Simulation summary

We ran DFT (PBE) on L12 Ru3Nb and found that its volume of the unit cell is 59.24 Å³, its number of formula units Z is 1 and its volume per atom is 14.81 Å³.
When RhSrRbF6 (space group F-43m, no. 216) is calculated with WC, the cell volume V is 523.4 Å³ and the number of formula units Z is 4.
We ran r2SCAN meta-GGA on Ba2LaAuO6 (space group Fm-3m) and found that its unit cell volume is 636.4 Å³, its number of formula units Z is 4 and its volume per atom is 15.91 Å³.
We ran DFT (PBEsol) on AlNa2BO4 (space group I-4, no. 82) and found that its unit cell volume (16 atoms) is 166.8 Å³.
We ran rev-vdW-DF2 on titanium(II) selenide (space group Cmme, no. 67) (remark: doubtful: it relaxed to a cell whose proportions differ from the given one's by over 8%) and found that its conventional cell volume (Z = 4) is 145.3 Å³.
When BAl2NP2 (space group P3m1, no. 156) is calculated with DFT (PBE), the cell volume is 86.35 Å³ and the number of atoms in the cell is 6.
When MgZnO2 (space group R-3m) is calculated with rigid-ion Morse (force field), the unit-cell volume (hexagonal axes) is 111.4 Å³ and the number of atoms in the cell is 12.
We ran HSEsol on Hf2CrIn (space group Cmmm) and found that its unit cell volume (Z = 2) is 148.5 Å³ and its volume per atom is 18.56 Å³.
When Zr2Ti2N3 (space group C2/m) is calculated with r2SCAN meta-GGA, the cell volume (14 atoms) is 172.3 Å³.
We ran r2SCAN+SOC on Sc3InB4 (space group Pmmm) and found that its cell volume (Z = 1) is 103.1 Å³ and its volume per atom is 12.88 Å³.
We ran r2SCAN+rVV10 on MnP-type iridium monosilicide and found that its unit cell volume is 112.2 Å³ and its number of atoms in the cell is 8.
We ran r2SCAN meta-GGA on Al4Ir6VTa (space group I4/mmm, no. 139) and found that its conventional cell volume (24 atoms) is 333.0 Å³.